Computed values

CBTS (P3₁21) by r²SCAN → nearest-neighbour bond length d(Cu–S) 2.31 angstrom, nearest-neighbour bond length d(Sn–S) 2.43 angstrom, nearest-neighbour bond length d(Ba–S) 3.21 angstrom
matlockite-type strontium fluorochloride (P4/nmm), free carriers (electrons) by r2SCAN + SOC → max. power factor/τ (T = 300 K) 3.3 ×10¹⁰ W/(m K² s), max. power factor/τ (T = 600 K) 9.3 ×10¹⁰ W/(m K² s), max. power factor/τ (T = 900 K) 18 ×10¹⁰ W/(m K² s)
vanadium nickel arsenide VNi₈As₂ (Immm), double counting: fixed, bands: pbesol, kelvin: 600 by PBEsol+DMFT at 600 K with a fixed double counting → magnetic-ion contribution to the states at the poorer edge of the DMFT gap (0 if there is no gap or a wide band sets it) 0.00 %
double perovskite Cs₂NaLuCl₆ by r2SCAN+rVV10 → V/N 29.4 Å3/atom